Computed values

shcherbinaite (V2O5)
functional: r2SCAN+D3(BJ)-ATM
volume of the unit cell (Z = 2): 175.0 Å³

tetragonal ZnPd2Mg (#123)
functional: PET-OMat-S (machine-learned potential)
volume of the unit cell: 60.65 Å³
number of atoms in the cell: 4

hexagonal GaTi4C2P (#187)
functional: BLYP
volume of the unit cell: 110.4 Å³
number of atoms in the cell: 8

triclinic Ge11Si13As2S52 (#1)
functional: r2SCANh
volume of the unit cell: 1819 Å³
number of atoms in the cell: 78
volume per atom: 23.32 Å³

Sc2WB6 (P6/mmm)
functional: r²SCAN
volume of the unit cell (Z = 1): 83.43 Å³

trigonal IrCrAgO6 (#163)
functional: r²SCAN
volume of the unit cell: 204.8 Å³
number of atoms in the cell: 18

trigonal NbTeSe (#156)
functional: r2SCAN+D4
volume of the unit cell (3 atoms): 74.37 Å³

TiRhCuAl (P4mm)
functional: PBE
volume of the unit cell (Z = 1): 56.64 Å³

tetragonal Ga2NiCo (#123)
functional: r²SCAN
volume of the unit cell: 47.52 Å³
number of atoms in the cell: 4

Ba3Zn3Ga (C2/m)
functional: r²SCAN
volume of the unit cell (28 atoms): 889.0 Å³
volume per atom: 31.75 Å³

Mn2InGe (I4mm)
functional: HSE12s
remark: doubtful: it relaxed to a cell whose proportions differ from the given one's by over 8%
volume of the unit cell (Z = 2): 163.8 Å³

cubic Cd3ZnO4 (#221)
functional: MACE-MPA-0 (machine-learned potential)
volume of the unit cell: 102.8 Å³
number of formula units Z: 1